Computed values

[hybrid DFT (HSE06)] YCuZrS4 in Imma: calculated band gap = 0.8 eV
[hybrid DFT (HSE06)] K2NaTlBr4 in P2/m: calculated band gap = 4.4 eV